Calculated properties

When HfTiNi2Sn2 (space group P-4m2, tetragonal) is calculated with SCAN (remark: doubtful: it includes the strain energy of another functional's geometry), the mixing energy relative to HfNiSn and TiNiSn in the F-43m structure is 10.02 meV/atom.